DFT results

We ran r²SCAN+U on a neutral oxygen monovacancy in BaCoTeO6 (space group P312) and found that its M_tot(with vacancy) − M_tot(pristine) is 2 μB.
When YBiTe3 (space group R-3) is calculated with r²SCAN+rVV10, the volume per atom is 36 Å³/atom.
We ran rev-vdW-DF2 on a neutral molybdenum-on-tungsten antisite defect (next to 12 Co, 1 Mo and 3 W) in NbW2MoCo8 (space group P3m1) (36 atoms per supercell) and found that its D(E) averaged from about 0.4 eV below to about 0.4 eV above E_F is 1.524 states/eV per atom.
When Ti5MoIr4 (space group P4/mmm) is calculated with DFT (r2SCAN), the average volume of titanium atoms by Bader partitioning is 9.1 Å3, the average volume of molybdenum atoms by Bader partitioning is 19.5 Å3 and the average volume of iridium atoms by Bader partitioning is 21.3 Å3.
We ran DFT (r2SCAN) on CuAu4Zn2Al (space group R-3m) and found that its volume per atom is 15 Å³/atom.
We ran DFT (r2SCAN) on LaNiSb2 (space group P4/nmm) and found that its interband part of Im ε(ω) at a photon energy of 3 eV is 10 and its interband part of Im ε(ω) at a photon energy of 5 eV is 9.9.
We ran DFT (r2SCAN) on linnaeite (tricobalt tetrasulfide) and found that its conduction-band effective mass is 1.30 m₀.
When MnZrTe3 (space group P21/m) is calculated with r²SCAN+rVV10, the maximum sphere-projected spin moment is 4.34 μB.
We ran AM05+U on YCuTe2 (space group P-3m1) and found that its elastic modulus C33 is 115.6 GPa, its elastic modulus C44 is 28.63 GPa, its ν_H is 0.302, its longitudinal wave velocity of the polycrystalline aggregate is 3.704 km s⁻¹, its S-wave velocity of the polycrystalline material is 1.971 km s⁻¹ and its θ_D from the mean sound velocity is 224.4 K.
When a substitutional phosphorus impurity at the oxygen site (4-fold site) in calcium metagermanate perovskite (space group Pnma) (1 of 24 replaced) is calculated with DFT (r2SCAN), the substitution energy is 7.9 eV.
When a (110) film of Cr4Al (parent-cubic {310} orientation, thickness of about 9 Å, with replacement of the outermost chromium by molybdenum) is calculated with DFT-PBEsol, the average nearest-neighbor distance ⟨d_NN⟩ is 2.384 Å, the geometric thickness (center to center of the outermost atoms) is 8.329 Å and the nearest-neighbour separation between a substitutional atom and the host film is 2.269 Å.
When glassy Ge39Te61 (at.%) is calculated with a learned potential, the density ρ is 5.421 g/cm3, the atomic density (N) is 30.752 atoms/nm³ and the mean coordination number is 2.923.
When cubic ScAl3 (111)/rhombohedral ZnGeO3 (0001) is calculated with r²SCAN+rVV10 (remark: this method failed a lab check: work of separation), the interfacial work of separation is 1.12 J/m².
We ran r²SCAN+rVV10 shifted to the HSE06 gap on C16H20S2 (space group C2221) and found that its refractive index in the long-wavelength limit is 1.79, its electronic contribution to the dielectric constant is 3.19, its n at 589 nm is 1.82, its Δn(λ → ∞) is 0.090, its double refraction for 589 nm light is 0.099 and its Abbe number is 25.
When Sr2PdH4 (space group Pnma) is calculated with DFT (r2SCAN), the ω_max is 1483 cm^-1, the average phonon frequency ⟨ω⟩ is 497 cm^-1, the Debye temperature θ_D from the average phonon frequency is 953 K, the widest gap in the phonon density of states is 628 cm^-1, the energy of zero-point lattice vibrations is 92.4 meV/atom and the isochoric specific heat capacity (298 K) is 0.409 J g⁻¹ K⁻¹.
When KBa2UO5 (space group Immm) is calculated with hybrid DFT (HSE06), the calculated electronic band gap is 3.4 eV.
We ran r²SCAN+SOC on ZrRuRhGa(110) surface (space group F-43m) (6.6 Å slab) (remark: doubtful: it includes the strain energy of another functional's geometry) and found that its surface energy σ is 2.1 J/m².
We ran r²SCAN shifted to the HSE06 gap on Sr2EuRuO6 (space group P21/c) and found that its index of refraction for b-polarized light (589 nm) is 2.41, its refractive index at 589 nm for light polarized along a is 2.42 and its index of refraction at 589 nm for light polarized perpendicular to the ab-plane is 2.52.
We ran DFT (r2SCAN) on BiAlTaO6 (space group P312) and found that its colour parameter L* is 51, its color coordinate a* is 0.00, its b* value is 0.00 and its chroma (C*_ab) is 0.00.
When Ba3Hf2PbO9 (space group P-3m1) is calculated with SevenNet-l3i5 (machine-learned potential), the lowest zone-center optical phonon frequency (negative if imaginary) is 80.67 cm^-1.
When cubic TiC (100)/tetragonal BaHfN2 (001) is calculated with r²SCAN+rVV10, the minimum interfacial distance is 2.16 Å and the interfacial dipole shift is 4.01 eV.
We ran a dielectric-dependent hybrid with spin–orbit coupling on the CaTiO3/KTaO3 interface on a (001) SrTiO3 substrate (remark: this method failed a lab check: barrier for electrons) and found that its ΔE_c (KTaO3 relative to CaTiO3) is -0.227 eV.
We ran DFT (r2SCAN) on MgAg9Al2 (space group P4/mmm) and found that its real part of the dielectric function at 633 nm is -14 and its imaginary part of the dielectric function at 633 nm is 6.9.
When CaIrSn3 (space group I4mm) is calculated with DFT (LDA), the D(E) averaged from about 0.2 eV below to about 0.2 eV above E_F is 0.353 states/eV per atom.